Computed values

When rhombohedral lithium gallium telluride (R-3m) is calculated with DFT-HSE06, the electronic density of states near the Fermi level (within about 0.2 eV) is 0.174 states/eV per atom, the mean magnitude of the group velocity on the Fermi surface is 4.531 10⁵ m/s, the single-crystal elastic constant C11 is 49.41 GPa, the single-crystal elastic constant C12 is 63.81 GPa, the single-crystal elastic constant C13 is 15.93 GPa and the single-crystal elastic constant C33 is 57.21 GPa.
When a (110) film of ZrTiCu (about 9 Å thick, with Ag for the outermost Cu) is calculated with DFT-HSE06, the electronic density of states near the Fermi level (within about 0.2 eV) is 0.510 states/eV per atom, the spin polarization ratio near the Fermi energy is 19.36 % and the highest spin magnetic moment among all atomic sites is 1.218 Bohr magnetons.